Ni3SnS4 [C2, monoclinic] by DFT-r2SCAN => electric field gradient (EFG) V_zz at tin nuclei 1.06 ×10²¹ V/m², asymmetry parameter of the electric field gradient at Sn 0.94
LaAu3Zn2 [Cmcm, orthorhombic] by DFT-r2SCAN => electric field gradient (EFG) V_zz at lanthanum nuclei 7.42 ×10²¹ V/m², asymmetry parameter of the electric field gradient at La 0.60, magnitude of the La quadrupole coupling constant 37.0 MHz, maximum lanthanum nuclear quadrupole resonance (NQR) frequency 7.62 MHz, electric field gradient (EFG) V_zz at zinc nuclei -2.52 ×10²¹ V/m², asymmetry parameter of the electric field gradient at Zn 0.72
SrCdPF [P4/nmm] by DFT-r2SCAN => electric field gradient (EFG) V_zz at phosphorus nuclei 1.03 ×10²¹ V/m², asymmetry parameter of the electric field gradient at P 0.00, electric field gradient (EFG) V_zz at fluorine nuclei -0.191 ×10²¹ V/m², asymmetry parameter of the electric field gradient at F 0.00
BaMnRuO6 [P312, trigonal] by r2SCAN+U => electric field gradient (EFG) V_zz at oxygen nuclei -4.87 ×10²¹ V/m², asymmetry parameter of the electric field gradient at O 0.98, magnitude of the O quadrupole coupling constant 3.01 MHz, maximum oxygen nuclear quadrupole resonance (NQR) frequency 0.799 MHz